Ge1 Hf2 O8 Zr1 [Cm, No. 8]; SevenNet-0 (machine-learned potential); volume of the conventional unit cell (Z = 2) 338.2 Å³